Calculated properties

[HSE06] Ti-Ru-Pt-Bi compound Ti2RuPtBi2 (I-42d, #122): volume of the unit cell = 487.2 Å³, number of atoms in the cell = 24
[HSE06] Be2Si2BiSb3 (C2): volume of the unit cell (16 atoms) = 398.9 Å³, volume per atom = 24.93 Å³
[PBE+D3(BJ)] 2H-WSe2 (P63/mmc): volume of the unit cell (Z = 2) = 118.8 Å³, volume per atom = 19.80 Å³
[HSE06] TaRuSb (F-43m): volume of the unit cell (12 atoms) = 229.9 Å³, volume per atom = 19.16 Å³
[r2SCAN] beta-Li3PO4 (Pmn21): volume of the unit cell = 153.6 Å³, number of formula units Z = 2
[r2SCAN] scandium gallium nitride (Sc2GaN3) (P-3m1, #164): volume of the unit cell (Z = 1) = 64.65 Å³
[PBEsol] MgGa2Se2STe (P1, #1): volume of the unit cell = 180.9 Å³, number of formula units Z = 1, volume per atom = 25.84 Å³
[rMS-RPBEl] scandium tin phosphide (Sc3SnP2) (P63/mmc, #194): volume of the unit cell (12 atoms) = 253.9 Å³, volume per atom = 21.16 Å³
[MACE-MPA-0 (machine-learned potential)] ordered Ti0.5Zr0.5O2 (Pc, #7): volume of the unit cell = 136.5 Å³, number of atoms in the cell = 12, volume per atom = 11.38 Å³
[PBEsol] strontium lanthanum tin oxide (Sr2La4Sn3O2) (I4/mmm, #139): volume of the unit cell (Z = 2) = 634.6 Å³
[r²SCAN+U] cesium iron titanium oxide (CsFeTi2O6) (C2/c, #15): volume of the unit cell (40 atoms) = 666.8 Å³, volume per atom = 16.67 Å³
[r2SCAN] La-Ag-Zn compound LaAg4Zn2 (I4/mmm, #139): volume of the unit cell = 266.7 Å³, number of formula units Z = 2
[r2SCAN] FeVO4-II (remark: not the ground state): volume of the unit cell = 284.5 Å³, number of formula units Z = 4
[r2SCAN] TiCuGe (I4/mmm): volume of the unit cell (Z = 4) = 173.4 Å³
[HISS] Zr3Ta3SiGe2 (P-6, #174): volume of the unit cell (Z = 1) = 162.9 Å³
[r2SCAN] Al2SSe2 (Cc): volume of the unit cell (Z = 4) = 487.4 Å³, volume per atom = 24.37 Å³
[r²SCAN+U] copper plutonium fluoride (CuPuF6) (P-1, #2): volume of the unit cell = 118.7 Å³, number of atoms in the cell = 8
[GFN1-xTB (tight binding)] In3AlNP3 (Cm, #8): volume of the unit cell (Z = 2) = 358.1 Å³
[LDA] molybdenum vanadium carbide (MoVC) (I-42d, #122): volume of the unit cell (24 atoms) = 274.7 Å³
[PET-OMAD-S (machine-learned potential)] tungsten silicide (WSi2) (Fmmm, #69): volume of the unit cell (Z = 4) = 160.5 Å³
[HSE06] OsSbTe (P21/c, #14): volume of the unit cell (12 atoms) = 263.5 Å³
[r2SCAN] Rb2AgAsF6 (Fm-3m): volume of the unit cell = 696.8 Å³, number of formula units Z = 4
[r²SCAN+U] lithium vanadium fluoride (Li2VF5) (C2/c, #15): volume of the unit cell (Z = 4) = 333.4 Å³, volume per atom = 10.42 Å³
[PBEsol] CdCaTe2 (P4/mmm): volume of the unit cell (4 atoms) = 117.2 Å³, volume per atom = 29.30 Å³